Calculated properties

Within r2SCAN+D3(BJ), TaTiVZrS8 [P2/m] is found to have a conventional cell volume of 240.0 Å³ and a number of atoms in the cell of 12. Mg2Cd3In6 [C2/m] was studied in MS2, where its cell volume V equals 510.6 Å³ and its number of atoms in the cell equals 22. Within r2SCAN meta-GGA, the Ru-Pt compound RuPt₃ [Pmmm] is found to have a volume of the unit cell of 59.27 Å³ and a number of formula units Z of 1. Within r2SCAN meta-GGA, the La-Ni-Pt-Zn compound LaNiPtZn [R3m] is found to have a unit cell volume (hexagonal axes, 12 atoms) of 234.6 Å³ and a volume per atom of 19.55 Å³. Mg4 S1 Se3 [R3m] was studied in HSE06 hybrid DFT, where its cell volume (hexagonal axes) equals 611.3 Å³, its number of formula units Z equals 3 and its volume per atom equals 25.47 Å³. Within PET-MAD-S 1.6 (machine-learned potential), SiGe [P-3m1] is found to have a conventional cell volume of 85.67 Å³ and a number of atoms in the cell of 4. O3 Pb1 Po1 [P4₁] was studied in r2SCAN meta-GGA, where its cell volume equals 345.0 Å³ and its number of atoms in the cell equals 20. MgMn3Ni3Rh [R-3m] was studied in r2SCAN meta-GGA, where its volume of the unit cell (hexagonal axes) equals 312.5 Å³, its number of formula units Z equals 3 and its volume per atom equals 13.02 Å³. Within r2SCAN+U+rVV10, the lithium nickel bromide LiNiBr₃ [R3c] is found to have a unit-cell volume (hexagonal axes) of 653.7 Å³ and a number of atoms in the cell of 30. Within r2SCAN+rVV10, Ge1 Ni2 Pd1 Pt1 Si1 [P4mm] is found to have a conventional cell volume (6 atoms) of 77.53 Å³. Ni5In4Sn [Cm] was studied in PET-OMat-S (machine-learned potential), where its unit cell volume equals 339.8 Å³, its number of formula units Z equals 2 and its volume per atom equals 16.99 Å³. Within r2SCAN meta-GGA, the yttrium nickel silicide YNi₃Si₂ [P6/mmm] is found to have a unit-cell volume (Z = 1) of 82.38 Å³ and a volume per atom of 13.73 Å³.